Task: estimate the DFT-r2SCAN result for Zr2TiN4 [Pnma].
Answer: unit cell volume (Z = 4) 323.1 Å³ and volume per atom 11.54 Å³

Q: What does revPBE+D3 give for dipotassium trimolybdate [C2/c]?
A: The unit cell volume (Z = 4) is 1004 Å³.

Task: estimate the DFT-r2SCAN result for AgBi3O6 [P2/m].
Answer: unit cell volume (10 atoms) 153.1 Å³

Task: estimate the PET-OMat-S (machine-learned potential) result for RuNi2Ge4 [R-3m].
Answer: unit cell volume (hexagonal axes, Z = 3) 321.4 Å³

Task: estimate the SevenNet-l3i5 (machine-learned potential) result for TiIrO4 [P-421m].
Answer: unit cell volume 130.7 Å³ and number of formula units Z 2

Q: What does DFT-r2SCAN give for NbIr3 [Pm-3m]?
A: The unit cell volume (4 atoms) is 59.28 Å³.

Q: What does DFT-PBE give for Ba3Pb5 [Cmcm]?
A: The unit cell volume is 1215 Å³, the number of atoms in the cell is 32 and the volume per atom is 37.97 Å³.

Task: estimate the r2SCAN+rVV10 result for rubidium magnesium triiodide [P63/mmc].
Answer: unit cell volume (10 atoms) 390.8 Å³ and volume per atom 39.08 Å³